First-principles data

crystal; space group; functional; DOS at the Fermi level (SOC included) [per eV per atom]; atomization energy per atom with SOC [eV/atom]
TiTaCrRh; F-43m, No. 216; r2SCAN meta-GGA; 0.25; 5.56